When P-4m2 InGaAs2(100) [zincblende (110)] on P-4m2 AlGaAs2(112) [zincblende (110)], fit 4 is calculated with r2SCAN+rVV10, the separation work is 1.70 J m-2, the minimum distance across the interface is 2.43 angstrom and the interface dipole is 0.05 eV.